DFT results

According to r2SCAN+U, strontium chromium tin oxide (Sr2CrSnO6) in C2/m has a unit-cell volume (Z = 2) of 244.8 Å³ and a volume per atom of 12.24 Å³.
At the rigid-ion Morse (force field) level, BaSr2CaSn2Ti2O12 in R3m shows a unit-cell volume (hexagonal axes) of 767.2 Å³ and a number of atoms in the cell of 60.
At the DFT-PBEsol level, LiI in Fm-3m shows a volume of the unit cell (Z = 4) of 207.0 Å³.
According to rev-vdW-DF2, cubic CaZrO3 in Pm-3m has a unit cell volume (5 atoms) of 69.75 Å³.
According to rSCAN, titanium palladium germanide (TiPdGe) in F-43m has a volume of the conventional unit cell (12 atoms) of 206.6 Å³ and a volume per atom of 17.22 Å³.
At the PET-OMat-S (machine-learned potential) level, intermetallic Zr6NiZn in Pm-3 shows a volume of the conventional unit cell of 162.0 Å³, a number of atoms in the cell of 8 and a volume per atom of 20.25 Å³.
According to DFT-PBEsol, barium titanium selenide (Ba3Ti2Se6) in I4/mmm has a unit cell volume of 614.5 Å³ and a number of formula units Z of 2.
According to DFT-PBE, Cs2La2Sb2O in Imm2 has a unit cell volume of 503.2 Å³ and a number of formula units Z of 2.
According to DFT-r2SCAN, intermetallic Lu2CuGa8 in P4/mmm has a conventional cell volume of 193.2 Å³ and a number of formula units Z of 1.
At the DFT-r2SCAN level, Ga2Al2NSb3 in Cm shows a unit cell volume (Z = 2) of 374.7 Å³ and a volume per atom of 23.42 Å³.
At the DFT-PBEsol level, barium calcium selenide (BaCaSe2) in P6_3/mmc shows a unit cell volume (8 atoms) of 237.2 Å³.
According to r2SCAN+rVV10, La2Rh in P-3m1 has a unit cell volume of 98.82 Å³, a number of formula units Z of 1 and a volume per atom of 32.94 Å³.